Simulation summary

compound; symmetry; theory; volume-normalized absorption cross section of a small nanosphere in water (400–700 nm) [μm²/μm³]; volume-normalized absorption cross section of a small nanosphere in water (700–1350 nm) [μm²/μm³]
Sr2GaTcO6 (strontium gallium technetium oxide); Fm-3m, No. 225; r2SCAN; 1.5; 1.4
Ba5Al5Sb; P-6m2; r2SCAN; 16; 4.5
intermetallic SrMgBi2; I4/mmm, No. 139; r2SCAN+rVV10; 8.2; 14
BaAuGa2Ge (barium gold gallium germanide); P4mm, No. 99; r2SCAN; 17; 5.5
V12RhGe3 (vanadium rhodium germanide); Pmmm, No. 47; r2SCAN; 11; 3.0
Tb2Ni3B6 (terbium nickel boride); Cmmm, No. 65; r2SCAN; 19; 4.7
intermetallic Ca2Ag5Au4; Fmmm, No. 69; r2SCAN; 36; 4.9
Y2IrSi3 (yttrium iridium silicide); Fmmm, No. 69; r2SCAN; 11; 6.2
CaYCuSi3 (calcium yttrium copper silicide); Fmmm, No. 69; r2SCAN; 14; 5.9
La2Rh3GeSi4; P-4m2, No. 115; r2SCAN; 17; 5.8
intermetallic ScTi2; Cmcm, No. 63; r2SCAN; 13; 4.1
TaV2W3Mo6; Cmmm; r2SCAN; 10; 3.8